Computed values

Calculations on Ag2GaGeS4 (space group I-4) with HSE06 yield a sizes of the largest moments within atomic spheres (Ge) of 0.16 μB and a sizes of the largest moments within atomic spheres (S) of 0.12 μB.
With HSE06, we obtain for MnIn(BO3)2 (space group P-1) a sizes of the largest moments within atomic spheres (Mn) of 3.40 μB.